HfTiO4 [P-4m2]; BLYP; conventional cell volume (6 atoms) 67.34 Å³
AgMnOSe [P4/nmm]; r2SCAN; conventional cell volume 151.4 Å³; number of formula units Z 2
La2InO2 [I4/mmm]; r2SCAN; conventional cell volume 245.1 Å³; number of formula units Z 2
ZrRh3Zn2 [P-3m1]; PET-MAD-S 1.6 (machine-learned potential); conventional cell volume 175.7 Å³; number of atoms in the cell 12